Y2ZnPtO6 (P21/c) | r2SCAN | volume of the unit cell 231.8 Å³ | number of atoms in the cell 20 | volume per atom 11.59 Å³
hexagonal N2 Ta1 Zr1 (P-6m2, hexagonal) | WC | conventional cell volume (Z = 1) 52.20 Å³
rhombohedral Cl2 Hf2 N1 (R-3m, rhombohedral) | r²SCAN+rVV10 | unit cell volume (hexagonal axes) 259.2 Å³ | number of atoms in the cell 15 | volume per atom 17.28 Å³
GaTiTaO6 (Pna21) | r2SCAN | cell volume V (Z = 4) 378.0 Å³
hexagonal WN (tungsten mononitride) (P63mc, hexagonal) | MACE-MPA-0 (machine-learned potential) (remark: doubtful) | unit-cell volume (16 atoms) 159.1 Å³ | volume per atom 9.943 Å³
hexagonal zinc selenide | revPBE+D3(BJ) | conventional cell volume 89.29 Å³ | number of formula units Z 2
rhombohedral ordered Si0.75Ge0.25O2 (R-3, rhombohedral) | PBEsol | unit cell volume (hexagonal axes, 36 atoms) 276.3 Å³
trigonal C6 Pb1 Si5 (P31m, trigonal) | WC | cell volume 136.9 Å³ | number of atoms in the cell 12
ScInS2 (P63/mmc) | HSE06 | cell volume 180.8 Å³ | number of formula units Z 2
orthorhombic Bi1 La1 Si1 V3 (Amm2, orthorhombic) | r2SCAN | unit cell volume 752.8 Å³ | number of atoms in the cell 36
CoCuIn (I4mm) | PBEsol | unit-cell volume 81.93 Å³ | number of formula units Z 2
δ-MoN (P63mc) | PBE | conventional cell volume (Z = 8) 162.1 Å³
hexagonal Hf6 Pt1 Sn2 (P-62m, hexagonal) | r2SCAN | cell volume V 191.4 Å³ | number of formula units Z 1
monoclinic Na1 Ni3 O5 Sc1 (P2/m, monoclinic) | r2SCAN | cell volume 199.6 Å³ | number of atoms in the cell 20
tetragonal P2 Rh5 Sc1 Zr1 (P4/mmm, tetragonal) | PBEsol | unit-cell volume (Z = 1) 132.4 Å³ | volume per atom 14.71 Å³
triclinic Al2 Br5 Te1 Tl1 (P-1, triclinic) | HSEsol | unit cell volume (18 atoms) 667.4 Å³ | volume per atom 37.08 Å³
trigonal S2 Se4 V3 (P3m1, trigonal) | rev-vdW-DF2 | cell volume V (9 atoms) 175.3 Å³
HfPd2Li (Fm-3m) | PBEsol | volume of the unit cell (16 atoms) 249.4 Å³ | volume per atom 15.59 Å³
orthorhombic B1 C1 Nb2 (Cmcm, orthorhombic) | r2SCAN | unit cell volume (16 atoms) 184.2 Å³ | volume per atom 11.51 Å³
Pb2LuSbO6 (C2/c) | r2SCAN | cell volume V 564.4 Å³ | number of atoms in the cell 40
monoclinic Zn (zinc) (C2/m, monoclinic) | r2SCAN | unit-cell volume (6 atoms) 86.58 Å³
monoclinic Bi2 Ga2 Ge2 S1 Se1 (Pm, monoclinic) | rev-vdW-DF2 | cell volume 220.6 Å³ | number of formula units Z 1
Cs2HgSn (Cmcm) | HSEsol | unit-cell volume 713.8 Å³ | number of atoms in the cell 16 | volume per atom 44.61 Å³
In3AlAs4 (R-3m) | PET-OMat-S (machine-learned potential) | unit cell volume (hexagonal axes) 539.3 Å³ | number of atoms in the cell 24
CaNd2Te8Se2 (P-4m2) | r²SCAN+D3 | conventional cell volume 395.7 Å³ | number of atoms in the cell 13 | volume per atom 30.44 Å³
monoclinic S3 Se5 W4 (Cm, monoclinic) | GFN1-xTB (tight binding) | cell volume V 434.5 Å³ | number of formula units Z 2 | volume per atom 18.11 Å³
rhombohedral sodium hexafluoroarsenate (R-3, rhombohedral) | r2SCAN | cell volume V (hexagonal axes) 287.5 Å³ | number of atoms in the cell 24
Sr4MgV3O13 (P-1) | r²SCAN+U | unit cell volume (Z = 2) 628.3 Å³ | volume per atom 14.96 Å³
Cu2HgGeS2Te2 (Fmm2) | r2SCAN | conventional cell volume (Z = 4) 773.9 Å³ | volume per atom 24.19 Å³
monoclinic Co1 Os2 Ta2 V3 (Pm, monoclinic) | r2SCAN | unit-cell volume (8 atoms) 115.1 Å³
monoclinic Ba2 Cu1 Ir1 O1 S5 (Cm, monoclinic) | PBEsol | unit cell volume 395.4 Å³ | number of atoms in the cell 20 | volume per atom 19.77 Å³
orthorhombic Bi1 Sb2 Se4 (Cmcm, orthorhombic) | r²SCAN+rVV10 | cell volume V (28 atoms) 764.7 Å³